crystal, functional, band offset VBM(Ba2ZrS4) − VBM(RbBr) [eV], band offset CBM(Ba2ZrS4) − CBM(RbBr) [eV]
RbBr(100) with a Ba2ZrS4(001) overlayer, r²SCAN+rVV10 with HSE06 band edges, 2.19, -1.81